Calculated properties

[r2SCAN+SOC] V5Ru3 (P4/mmm, tetragonal): cell volume = 105.9 Å³, number of atoms in the cell = 8, volume per atom = 13.23 Å³
[WC] KCdP (P-6m2, hexagonal): cell volume (Z = 1) = 82.74 Å³
[r²SCAN] CaTaO3 (Pnma, orthorhombic): cell volume = 244.2 Å³, number of atoms in the cell = 20
[GGA-PBEsol] Li2TlNO4 (I-42m, tetragonal): cell volume = 181.0 Å³, number of atoms in the cell = 16, volume per atom = 11.31 Å³